Simulation summary

## BaMnPd₃B (Pnma, orthorhombic)
GGA-PBE results
net magnetic moment: 0.00 μB per formula unit